Computed values

Compound; Space group; Theory; Photon-energy span of the optically clear window above the lowest-lying plasmon mode [eV]; Width of the hyperbolic energy window [eV]; Chroma in the L*a*b* color space; L* colour parameter; Colour coordinate a*; CIELAB yellow-blue coordinate b*
MgHf2N3; P-3m1; DFT-r2SCAN; 0.00; 0.91; 21; 59; 16; 14
SiC9; Pnnm, No. 58; r2SCAN+rVV10; 0.00; 0.61; 4; 60; -3; -3
CuIn2Se4 (copper indium selenide); I-4, No. 82; r2SCAN+rVV10; 0.00; 0.00; 14; 53; -3; -14
La2Bi2O7; Fd-3m; DFT-r2SCAN; 1.41; 0.00; 13; 52; -12; 5